When monoclinic KYBeF6 in P21/m, #11 is calculated with r2SCAN + SOC, the valence-band spin-splitting energy is 0.00 meV, the VB spin-splitting coefficient α is 0.00 eV Å, the conduction-band spin splitting Δc is 0.00 meV and the spin-splitting strength α in the conduction band is 0.00 eV Å.
We ran r2SCAN + SOC on trigonal CsAlMo2O8 in P-3m1, #164 and found that its valence-band spin-splitting energy is 0.00 meV, its VB spin-splitting coefficient α is 0.00 eV Å, its conduction-band spin splitting Δc is 0.00 meV and its spin-splitting strength α in the conduction band is 0.00 eV Å.
We ran r2SCAN + SOC on La3YSe6 in Pnnm and found that its valence-band spin-splitting energy is 0.00 meV, its VB spin-splitting coefficient α is 0.00 eV Å, its conduction-band spin splitting Δc is 0.00 meV and its spin-splitting strength α in the conduction band is 0.00 eV Å.
When orthorhombic Cu2SO4 in Fddd, #70 is calculated with r2SCAN + SOC, the valence-band spin-splitting energy is 0.00 meV, the VB spin-splitting coefficient α is 0.00 eV Å, the conduction-band spin splitting Δc is 0.00 meV and the spin-splitting strength α in the conduction band is 0.00 eV Å.